Calculated properties

| Crystal | Space group | Method | Result |
|---|---|---|---|
| Sc2Cu2P3 (scandium copper phosphide) | C2/m | r²SCAN | unit cell volume 444.9 Å³; number of formula units Z 4 |
| In3AuAs2S2 | P-4m2 | r²SCAN | unit cell volume 210.2 Å³; number of formula units Z 1 |
| TiPt3 intermetallic | I4/mmm | HSE | unit-cell volume 119.8 Å³; number of formula units Z 2; volume per atom 14.98 Å³ |
| LuTlSe2 (lutetium thallium selenide) | R-3m | rev-vdW-DF2 | conventional cell volume (hexagonal axes) 332.1 Å³; number of atoms in the cell 12 |
| Ta3VN4 (tantalum vanadium nitride) | P-6m2 | r²SCAN | conventional cell volume 82.16 Å³; number of formula units Z 1; volume per atom 10.27 Å³ |
| CaSn3 intermetallic | Pm-3m | r2SCAN+rVV10 | unit cell volume (4 atoms) 104.6 Å³ |
| Au2ScRuO6 (gold scandium ruthenium oxide) | Pc | r²SCAN | unit cell volume (Z = 8) 1053 Å³ |
| W3Mo3Al2 intermetallic | Pmm2 | HSE | unit cell volume 120.7 Å³; number of atoms in the cell 8 |
| Ti3MgC (titanium magnesium carbide) | Pm-3m | GAM | unit cell volume (5 atoms) 76.39 Å³; volume per atom 15.28 Å³ |
| Mg2Zr2Au2AgZn | P-4m2 | rVV10 | conventional cell volume (Z = 1) 152.8 Å³ |
| Y3PtGa3Sn2 intermetallic | P-62m | r²SCAN | unit cell volume (Z = 1) 199.5 Å³; volume per atom 22.17 Å³ |
| anti-CdCl2-type diyttrium carbide | - | MS0 | cell volume (hexagonal axes, Z = 3) 208.8 Å³; volume per atom 23.20 Å³ |
| MgIn4Sn3 intermetallic | Immm | r²SCAN | volume of the conventional unit cell (16 atoms) 422.6 Å³ |
| LaMnSi3 | I4mm | r²SCAN | unit cell volume (10 atoms) 180.3 Å³ |
| Cu5Sn intermetallic | R32 | vdW-DF3-opt2 | cell volume (hexagonal axes) 238.8 Å³; number of formula units Z 3; volume per atom 13.27 Å³ |
| MnCrO4 | I41md | r2SCAN+U | unit cell volume 225.1 Å³; number of atoms in the cell 24; volume per atom 9.380 Å³ |